DFT results

LaPtSb (space group P3m1)
functional: PET-MAD-S 1.6 (machine-learned potential)
remark: doubtful
unit-cell volume: 76.58 Å³
number of atoms in the cell: 3

Sc3Al2InN6 (space group Cm)
functional: vdW-DF2
unit cell volume (Z = 2): 277.5 Å³

SbAsTe3 (space group C2/m)
functional: rVV10
volume of the unit cell (20 atoms): 653.2 Å³
volume per atom: 32.66 Å³

Sc2GaTiO6 (space group Ibca)
functional: r2SCAN+U
cell volume (Z = 8): 895.2 Å³

Pd2ZrIn (space group Fm-3m)
functional: r2SCAN+D4
unit cell volume (Z = 4): 283.0 Å³

2H-WTe2
functional: r2SCAN+rVV10
unit cell volume (6 atoms): 155.0 Å³

Hf2PtS2Se4 (space group P3m1)
functional: r2SCAN+rVV10
unit-cell volume (9 atoms): 207.0 Å³

CaAl2ZrO6 (space group R32)
functional: MACE-MPA-0 (machine-learned potential)
cell volume V (hexagonal axes, Z = 3): 303.5 Å³